First-principles data

Mg2HgZn2S5 (space group R3m) was studied in DFT (PBEsol), where its lowest optical phonon at the zone centre (negative if imaginary) equals 24.66 cm⁻¹. GaLuY2N (space group #123) was studied in PET-MAD-S 1.6 (machine-learned potential), where its lowest optical phonon at the zone centre (negative if imaginary) equals 92.57 cm⁻¹. Within hybrid DFT (HSE06), SnThK2S4 (space group #10) is found to have a lowest optical phonon at the zone centre (negative if imaginary) of 23.76 cm⁻¹. Within PET-OMAD-S (machine-learned potential), AlGaIn2P4 (space group #6) (-3% uniaxial strain along [010]) is found to have a lowest optical phonon at the zone centre (negative if imaginary) of 48.29 cm⁻¹. Al2Ga2InN5 (space group #44) was studied in DFT (PBEsol), where its lowest optical phonon at the zone centre (negative if imaginary) equals 100.1 cm⁻¹, its mean electronic relative permittivity equals 5.876, its mean lattice thermal conductivity at 300 K equals 73.56 W/(m K), its mean lattice thermal conductivity at 300 K with a single isotope of each element equals 77.74 W/(m K) and its long-wavelength refractive index (mean over directions) equals 2.424. AgZnPO4 (space group I-4) (-0.8% biaxial strain in the (001) plane) was studied in DFT (r2SCAN), where its lowest optical phonon at the zone centre (negative if imaginary) equals 78.12 cm⁻¹, its mean electronic relative permittivity equals 2.901, its long-wavelength refractive index (mean over directions) equals 1.703 and its birefringence (extraordinary less ordinary index) equals -0.006. Sn2HfS4Se2 (space group #8) was studied in PET-OMAD-S+D3(BJ) (machine-learned potential), where its lowest optical phonon at the zone centre (negative if imaginary) equals 48.94 cm⁻¹. ZrCd2O4 (space group #74) (on the lattice of Mg2ZrO4) was studied in DFT (r2SCAN), where its lowest optical phonon at the zone centre (negative if imaginary) equals -72.12 cm⁻¹, its mean electronic relative permittivity equals 4.331 and its long-wavelength refractive index (mean over directions) equals 2.081. Within DFT (PBEsol), zinc tin antimonide (space group #122) (+3.6% biaxial strain in the (001) plane) is found to have a lowest optical phonon at the zone centre (negative if imaginary) of 45.01 cm⁻¹. Within DFT (r2SCAN), Mn4Ce4SiGe3 (space group #107) (at 5 GPa) is found to have a lowest optical phonon at the zone centre (negative if imaginary) of 69.67 cm⁻¹. Within DFT (r2SCAN), RbCsP2F8 (space group #5) is found to have a lowest optical phonon at the zone centre (negative if imaginary) of 38.26 cm⁻¹, a mean electronic relative permittivity of 2.042 and a long-wavelength refractive index (mean over directions) of 1.429. AlHgTeI (space group #156) was studied in DFT (PBEsol) (remark: doubtful: it relaxed to a cell whose proportions differ from the given one's by over 8%), where its lowest optical phonon at the zone centre (negative if imaginary) equals 22.82 cm⁻¹, its mean electronic relative permittivity equals 6.691 and its long-wavelength refractive index (mean over directions) equals 2.587.